DFT results

Task: estimate the r2SCAN with HSE06's shift result for Te-Sb-Ge glass (38 at.% Sb and 5 at.% Ge, balance Te) (remark: a learned potential made the glass; this method failed a lab check: Tauc gap, between like materials).
Answer: calculated Tauc gap 0.677 eV

Task: estimate the DFT-r2SCAN result for MnRuIrAl (F-43m).
Answer: average Mn Bader charge 0.88 e, average Ru Bader charge -1.03 e, average Ir Bader charge -1.97 e and average Al Bader charge 2.12 e

Q: What does DFT-r2SCAN give for Ba1 Co1 Ge1 (C2/m)?
A: The 5p-projected electron count per Ba site in the occupied bands is 6.0, the occupied Ba 5p band center relative to the Fermi level is -13.99 eV, the 3d-projected electron count per Co site in the occupied bands is 7.9, the occupied Co 3d band center relative to the Fermi level is -2.00 eV, the 4s-projected electron count per Ge site in the occupied bands is 1.6 and the occupied Ge 4s band center relative to the Fermi level is -8.53 eV.

Task: estimate the r2SCAN+rVV10 result for Cs2Ag2VTe4 (C222).
Answer: V–Te nearest-neighbor distance 2.60 Å, Ag–Te nearest-neighbor distance 2.78 Å and Cs–Te nearest-neighbor distance 3.81 Å

Task: estimate the DFT-r2SCAN result for Ir1 Ni5 Zn4 (P4/mmm).
Answer: imaginary part of the dielectric constant due to interband transitions at 0.5 eV 114, imaginary part of the dielectric constant due to interband transitions at 0.75 eV 53, imaginary part of the dielectric constant due to interband transitions at 1 eV 36, imaginary part of the dielectric constant due to interband transitions at 1.25 eV 30, imaginary part of the dielectric constant due to interband transitions at 1.5 eV 24 and imaginary part of the dielectric constant due to interband transitions at 2 eV 19

Q: What does HSEsol give for Co1 In2 Pd3 (Cm) (same cell size and shape as CoCu₃In₂)?
A: The net magnetic moment μ is 0.31 μB/atom.

Q: What does DFT-r2SCAN give for Mn1 Rh1 Sn4 (I422)?
A: The Mn 3d contribution to N(EF) in states per eV per Mn atom is 0.43, the Rh 4d contribution to N(EF) in states per eV per Rh atom is 0.39, the Sn 5s contribution to N(EF) in states per eV per Sn atom is 0.073 and the Sn 5p contribution to N(EF) in states per eV per Sn atom is 0.18.

Task: estimate the a dielectric-dependent hybrid + spin-orbit coupling result for the interface of β-Al₁.₅In₀.₂₅Ga₀.₂₅O₃ with β-Al₀.₇₅Ga₁.₂₅O₃ on a (001) β-Al₀.₇₅Ga₁.₂₅O₃ substrate (remark: this method failed a lab check: barrier for holes).
Answer: valence band step from β-Al₀.₇₅Ga₁.₂₅O₃ to β-Al₁.₅In₀.₂₅Ga₀.₂₅O₃ -0.185 eV